Simulation summary

VZrB2 (#123); DFT (r2SCAN); volume of the unit cell 48.98 Å³; number of formula units Z 1; volume per atom 12.25 Å³
BaYb2CuO5 (Pnma); PBE0; unit-cell volume 477.7 Å³; number of atoms in the cell 36